Crystal	Space group	System	Theory	Remark	Result
4H-SiC	-	defect pair of F at an interstitial site and Ge replacing Si (F_i–Ge_Si)	HSE	-	binding energy Eb for p-type limit, EF = Ev (positive means attraction) -0.06 eV; binding energy Eb for EF = Ev + Eg/2 (positive means attraction) 0.08 eV; binding energy Eb for n-type limit, EF = Ec (positive means attraction) 0.08 eV; binding energy Eb for neutral pair from neutral constituents (positive means attraction) 0.08 eV
baddeleyite-type HfO2	-	defect pair of Sc replacing Hf and S replacing O (Sc_Hf–S_O)	PBE0	a level of S_O–Sc_Hf may be missing	binding energy Eb for (S_O-Sc_Hf)^3+ formed from S_O^4+ + Sc_Hf^- (positive means attraction) 1.48 eV; binding energy Eb for (S_O-Sc_Hf)^+ formed from S_O^2+ + Sc_Hf^- (positive means attraction) 1.00 eV; binding energy Eb for (S_O-Sc_Hf)^- formed from S_O^0 + Sc_Hf^- (positive means attraction) 0.33 eV
hexagonal La2O3	-	defect pair of a vacant La site and Ge replacing La (Vac_La–Ge_La)	PBE0	some electrons of Ge_La–v_La(-6) may be the host's own; Ge_La–v_La(-6) may not be converged; Ge_La–v_La can rearrange into a lower defect; the host may rearrange around Ge_La–v_La(-6)	binding energy Eb for (Ge_La-Vac_La)^6- formed from Ge_La^3- + Vac_La^3- (positive means attraction) -0.72 eV
beta-Ga2O3	C2/m	C on O's site next to Ti on Ga's site	HSE	the host may rearrange around C_O–Ti_Ga(+5); C_O–Ti_Ga(+5) may not be converged	binding energy Eb for (C_O-Ti_Ga)^5+ formed from C_O^4+ + Ti_Ga^+ (positive means attraction) -1.74 eV
alpha-Al2O3	R-3c, rhombohedral	defect pair of Ga replacing Al and C replacing Al (Ga_Al–C_Al)	r²SCAN	-	binding energy Eb for (C_Al-Ga_Al)^3+ formed from C_Al^3+ + Ga_Al^0 (positive means attraction) 0.17 eV; binding energy Eb for (C_Al-Ga_Al)^2+ formed from C_Al^2+ + Ga_Al^0 (positive means attraction) 0.21 eV; binding energy Eb for (C_Al-Ga_Al)^+ formed from C_Al^+ + Ga_Al^0 (positive means attraction) 0.17 eV
ZrSiO4	I41/amd	P on Si's site next to a vacancy of Si	HSE	P_Si–v_Si can rearrange into a lower defect; v_Si(0) can rearrange into a lower defect; the host may rearrange around v_Si(0); v_Si can rearrange into a lower defect	binding energy Eb for neutral pair from neutral constituents (positive means attraction) 3.78 eV
wurtzite BeO	P63mc	vacancy of O next to interstitial H	HSE	-	binding energy Eb for p-type limit, EF = Ev (positive means attraction) -1.13 eV; binding energy Eb for neutral pair from neutral constituents (positive means attraction) 2.71 eV
rutile SnO2	-	defect pair of Zn replacing Sn and In replacing Sn (Zn_Sn–In_Sn)	HSE	the host may rearrange around In_Sn–Zn_Sn(0)	binding energy Eb for neutral pair from neutral constituents (positive means attraction) 1.35 eV
zinc-blende InP	F-43m	C on P's site next to interstitial H	HSE	-	binding energy Eb for p-type limit, EF = Ev (positive means attraction) 1.37 eV; binding energy Eb for EF = Ev + Eg/2 (positive means attraction) 1.37 eV; binding energy Eb for n-type limit, EF = Ec (positive means attraction) 1.32 eV; binding energy Eb for neutral pair from neutral constituents (positive means attraction) 2.72 eV
monoclinic ZrO2	P21/c, monoclinic	defect pair of La replacing Zr and Hf replacing Zr (La_Zr–Hf_Zr)	HSE	the host may rearrange around Hf_Zr–La_Zr(+1); the host may rearrange around La_Zr(+1)	binding energy Eb for (Hf_Zr-La_Zr)^+ formed from Hf_Zr^0 + La_Zr^+ (positive means attraction) 0.02 eV
zinc-blende GaAs	F-43m	O on As's site next to O on As's site	HSE	the host may rearrange around O_As–O_As(0); the host may rearrange around O_As(-1)	binding energy Eb for n-type limit, EF = Ec (positive means attraction) 0.74 eV
cubic Y2O3	-	defect pair of Ge replacing Y and Ca replacing Y (Ge_Y–Ca_Y)	HSE	-	binding energy Eb for EF = Ev + Eg/2 (positive means attraction) 0.42 eV; binding energy Eb for neutral pair from neutral constituents (positive means attraction) 4.06 eV